Simulation summary

[HSE06] Be6Ga8AlSi6B3N24 (space group No. 1): volume of the conventional unit cell (48 atoms) = 428.6 Å³
[r2SCAN+rVV10] LiRaBi (space group P63/mmc): volume of the conventional unit cell = 212.4 Å³, number of atoms in the cell = 6
[r²SCAN] Ti2NbCN2 (space group No. 107): volume of the conventional unit cell = 121.8 Å³, number of formula units Z = 2
[CHGNet 0.3.0 (machine-learned potential)] BiRuFe2O6 (space group No. 146): volume of the conventional unit cell (hexagonal axes, 30 atoms) = 365.1 Å³
[PBEsol] AlBAsSb (space group No. 160): volume of the conventional unit cell (hexagonal axes) = 247.2 Å³, number of formula units Z = 3, volume per atom = 20.60 Å³
[r2SCAN+rVV10] Ho(OH)2Cl (space group P21/m): volume of the conventional unit cell (12 atoms) = 137.2 Å³, volume per atom = 11.43 Å³
[r2SCANh] Ca15PbGe16O48 (space group Cm): volume of the conventional unit cell = 1651 Å³, number of atoms in the cell = 160
[PBEsol] Pd3CuSn4 (space group P-3m1): volume of the conventional unit cell (8 atoms) = 154.5 Å³
[r²SCAN] Lu3Sc (space group No. 194): volume of the conventional unit cell = 225.6 Å³, number of formula units Z = 2, volume per atom = 28.20 Å³
[r2SCAN+rVV10] Sr3Zn2As4 (space group No. 12): volume of the conventional unit cell = 442.4 Å³, number of atoms in the cell = 18, volume per atom = 24.58 Å³
[HSEsol] Tl2AuInS4 (space group No. 140): volume of the conventional unit cell = 790.7 Å³, number of atoms in the cell = 32
[r²SCAN] Pd4Ag (space group No. 166): volume of the conventional unit cell (hexagonal axes) = 229.8 Å³, number of formula units Z = 3
[rVV10] MnPdO4 (space group P-1): volume of the conventional unit cell = 67.27 Å³, number of atoms in the cell = 6
[PET-OMAD-S (machine-learned potential)] YRh4CuGa2 (space group P4/mmm): volume of the conventional unit cell (Z = 1) = 115.4 Å³, volume per atom = 14.42 Å³
[CHGNet 0.3.0+D3(BJ) (machine-learned potential)] Li2TaNbO6 (space group R3): volume of the conventional unit cell (hexagonal axes) = 333.1 Å³, number of formula units Z = 3
[r²SCAN] HfTa3Cr4 (space group No. 123): volume of the conventional unit cell = 119.8 Å³, number of formula units Z = 1
[PBEsol] Co3NiSiPb (space group No. 156): volume of the conventional unit cell = 76.72 Å³, number of atoms in the cell = 6, volume per atom = 12.79 Å³
[vdW-DF-cx] monoclinic KYbW2O8: volume of the conventional unit cell (48 atoms) = 619.7 Å³
[PBEsol] SnPbSe2 (space group P4/mmm): volume of the conventional unit cell = 109.6 Å³, number of formula units Z = 1
[PET-OMAD-S (machine-learned potential)] SnHfGe2 (space group R3m): volume of the conventional unit cell (hexagonal axes, 24 atoms) = 535.6 Å³, volume per atom = 22.32 Å³
[EAM (force field)] MgZrNi4 (space group No. 216): volume of the conventional unit cell = 333.6 Å³, number of formula units Z = 4, volume per atom = 13.90 Å³
[PBEsol] CdGa2O4 (space group No. 111): volume of the conventional unit cell (Z = 1) = 98.56 Å³, volume per atom = 14.08 Å³
[r²SCAN] V2MoMn3 (space group P4/mmm): volume of the conventional unit cell (6 atoms) = 80.94 Å³
[SCAN] CuSi2 (space group Fm-3m): volume of the conventional unit cell = 176.4 Å³, number of atoms in the cell = 12